{"compound": "Ag2 Al1 Ga1 O4", "space_group": "P-6m2, hexagonal", "method": "r²SCAN", "lowest zone-centre optic mode frequency (negative when imaginary) [cm-1]": 20.40, "Tr(κL)/3 at 300 K [W/mK]": 25.29, "κL (⊥ c, 300 K) [W/mK]": 27.24, "direction-averaged lattice contribution to the thermal conductivity at 300 K with every element isotopically pure [W/mK]": 25.63}
{"compound": "Ba1 Ca1 Co4 Ge8 Mg4 Sr2", "space_group": "I4/mmm, tetragonal", "method": "MACE-MPA-0 (machine-learned potential)", "lowest zone-centre optic mode frequency (negative when imaginary) [cm-1]": -101.9}